DFT results

## lead chromate (PbCrO<sub>4</sub>) (P2<sub>1</sub>/c, No. 14)
HSE06 results
electronic contribution to the dielectric constant: 4.55
refractive index n: 2.13
n<sub>max</sub> − n<sub>min</sub>: 0.213
below-bandgap Fresnel reflectance: 0.131
electronic polarisability: 11.4 Å³ per formula unit
experiment: refractive index 2.36 (crocoite, at 589 nm, anisotropic crystal), size of the birefringence 0.37 (crocoite, single crystal)